Simulation summary

* Sr2MnGe2O7 (space group P-421m): r2SCAN+U and HSE06 highest electromechanical coupling k² in the thickness-shear mode 0.0 %, highest e_31,f under substrate clamping 0.08 C m⁻², maximum harvesting FOM (e_31,f)²/(ε_0ε_r) 0.1 GPa